{"compound": "NiAuAg6In4", "space_group": "Cm", "method": "r2SCAN", "unit cell volume [Å³]": 438.1, "number of atoms in the cell": 24}
{"compound": "ordered CsI0.25Cl0.75", "space_group": "P4/mmm, tetragonal", "method": "r2SCAN+rVV10", "unit cell volume (8 atoms) [Å³]": 296.6, "volume per atom [Å³]": 37.07}